Fe2CoNiN [P4/mmm] by r²SCAN -> electrons per atom (filled shells, N 2p) 4.4, band centre from the Fermi level (filled shells, N 2p) -7.01 eV
Pt3RhBa2Sb4 [P-4m2, no. 115] by r²SCAN -> electrons per atom (filled shells, Ba 5p) 6.0, band centre from the Fermi level (filled shells, Ba 5p) -13.55 eV, electrons per atom (filled shells, Rh 4d) 8.6, band centre from the Fermi level (filled shells, Rh 4d) -2.09 eV, electrons per atom (filled shells, Pt 5d) 9.2, band centre from the Fermi level (filled shells, Pt 5d) -3.56 eV
Mg7Rh [R-3m] by r²SCAN -> electrons per atom (filled shells, Rh 4d) 9.0, band centre from the Fermi level (filled shells, Rh 4d) -1.93 eV
Zn6Mn [R-3m, no. 166] by r²SCAN -> electrons per atom (filled shells, Mn 3d) 5.9, band centre from the Fermi level (filled shells, Mn 3d) -2.98 eV, electrons per atom (filled shells, Zn 3d) 10, band centre from the Fermi level (filled shells, Zn 3d) -7.72 eV
Ba2InO7H7 [C2/c, no. 15] by r²SCAN -> electrons per atom (filled shells, Ba 5p) 5.9, band centre from the valence band top (filled shells, Ba 5p) -9.86 eV, electrons per atom (filled shells, In 5s) 0.6, band centre from the valence band top (filled shells, In 5s) -4.59 eV, electrons per atom (filled shells, In 5p) 0.8, band centre from the valence band top (filled shells, In 5p) -3.02 eV
K3GdB6H24 [P21/c, no. 14] by r²SCAN -> electrons per atom (filled shells, K 3p) 6.0, band centre from the valence band top (filled shells, K 3p) -11.24 eV, electrons per atom (filled shells, Gd 5d) 1.5, band centre from the valence band top (filled shells, Gd 5d) -2.42 eV, electrons per atom (filled shells, Gd 4f) 7.1, band centre from the valence band top (filled shells, Gd 4f) -2.83 eV
Na6O5PCl [F-43m, no. 216] by r²SCAN -> electrons per atom (filled shells, P 3p) 1.1, band centre from the valence band top (filled shells, P 3p) -5.71 eV, electrons per atom (filled shells, O 2p) 5.2, band centre from the valence band top (filled shells, O 2p) -2.66 eV, electrons per atom (filled shells, Cl 3p) 5.7, band centre from the valence band top (filled shells, Cl 3p) -2.63 eV
SnNiLa3 [P63/mmc, no. 194] by r²SCAN -> electrons per atom (filled shells, Sn 5s) 1.4, band centre from the Fermi level (filled shells, Sn 5s) -7.10 eV, electrons per atom (filled shells, Sn 5p) 2.9, band centre from the Fermi level (filled shells, Sn 5p) -1.82 eV